Simulation summary

- ScIn2N3 [Immm]: DFT (r2SCAN) unit cell volume (12 atoms) 147.6 Å³
- InAlPAs [Pmm2]: DFT (PBEsol) cell volume 96.11 Å³, number of formula units Z 1, volume per atom 24.03 Å³
- PbSiGe6 [No. 82]: GFN1-xTB (tight binding) cell volume 411.3 Å³, number of atoms in the cell 16
- Cu2HgZrSe2Te2 [Fmm2]: hybrid DFT (HSE06) conventional cell volume 884.8 Å³, number of atoms in the cell 32, volume per atom 27.65 Å³
- CoAuIn4 [No. 166]: CHGNet 0.3.0 (machine-learned potential) unit-cell volume (hexagonal axes) 397.0 Å³, number of formula units Z 3, volume per atom 22.06 Å³
- HfWTi2O8 [C222]: PET-OMat-S (machine-learned potential) volume of the conventional unit cell 310.3 Å³, number of atoms in the cell 24, volume per atom 12.93 Å³
- zinc-blende BeS [No. 216]: PET-OMAD-S (machine-learned potential) cell volume V 113.3 Å³, number of formula units Z 4
- Ag2SeS [R-3m]: DFT (PBE) unit cell volume (hexagonal axes) 235.8 Å³, number of atoms in the cell 12, volume per atom 19.65 Å³
- AgCuSb2Te2S2 [Pmn21]: vdW-DF3-opt2 unit cell volume (Z = 2) 423.4 Å³, volume per atom 26.46 Å³
- AuCdGa4 [No. 31]: PET-OMat-S (machine-learned potential) cell volume 244.8 Å³, number of atoms in the cell 12
- CoZnSe2 [No. 8]: DFT (PBEsol) volume of the unit cell (8 atoms) 165.6 Å³, volume per atom 20.70 Å³
- antifluorite Na2S: DFT (PBE) unit cell volume 283.4 Å³, number of atoms in the cell 12
- SnPb2O4 [No. 1]: rev-vdW-DF2 volume of the conventional unit cell 254.2 Å³, number of formula units Z 2
- t-HfO2: r2SCAN+SOC unit-cell volume 66.52 Å³, number of formula units Z 2
- Zr3TiBi2As2 [No. 156]: r2SCAN-L unit cell volume 179.7 Å³, number of atoms in the cell 8, volume per atom 22.46 Å³
- Cu2SnS2Se [No. 36]: DFT (r2SCAN) cell volume V (24 atoms) 504.7 Å³
- In7NP3As3 [R3m]: DFT (PBEsol) unit cell volume (hexagonal axes) 1053 Å³, number of atoms in the cell 42
- Ta2HfN3 [No. 187]: DFT (PBEsol) unit cell volume (Z = 2) 131.6 Å³
- CaGd2ThAs4 [R-3m]: r2SCAN+rVV10 unit-cell volume (hexagonal axes) 632.2 Å³, number of atoms in the cell 24
- La2PdSi3 [No. 25]: hybrid DFT (HSE06) volume of the conventional unit cell 130.8 Å³, number of formula units Z 1
- Ga3PAs2 [No. 119]: DFT (LDA) cell volume V 256.1 Å³, number of formula units Z 2, volume per atom 21.34 Å³
- CoF2 [No. 136]: DFT (PBE) unit cell volume 72.40 Å³, number of formula units Z 2
- Co4RuAl3 [No. 99]: PET-OMat-S (machine-learned potential) volume of the conventional unit cell 99.14 Å³, number of atoms in the cell 8, volume per atom 12.39 Å³
- Ta18AgGe11 [No. 5]: DFT (r2SCAN) volume of the unit cell 994.2 Å³, number of formula units Z 2